DFT results

Q: What does PBEsol+DMFT give for the (010) surface of Sc3TaNb2C6 (C2/m) (4.8 Å film)?
A: The electronic heat capacity coefficient γ is 15.78 mJ/(mol K²).